Formula, Space group, Functional, Result
CaAl2Te4, "P4/nbm, No. 125", DFT-r2SCAN, unit cell volume 448.3 Å³; number of formula units Z 2
ordered PdGe0.5Si0.5, "Pmn2_1, No. 31", DFT-PBEsol, unit cell volume (8 atoms) 121.8 Å³
CaAsN, "Pnma, No. 62", DFT-r2SCAN, unit cell volume (Z = 4) 192.2 Å³; volume per atom 16.02 Å³
LaYO3, "P3m1, No. 156", PET-OMat-S (machine-learned potential), unit cell volume 76.05 Å³; number of formula units Z 1
Sc3WC4, I4/mmm, DFT-r2SCAN, unit cell volume 186.4 Å³; number of formula units Z 2
TiWMoAl, F-43m, DFT-PBEsol, unit cell volume (Z = 4) 245.1 Å³
YAg5Sb, "P4/mmm, No. 123", DFT-PBEsol, unit cell volume (7 atoms) 147.1 Å³
MgTi4Co5, P4/mmm, DFT-PBEsol, unit cell volume (10 atoms) 127.8 Å³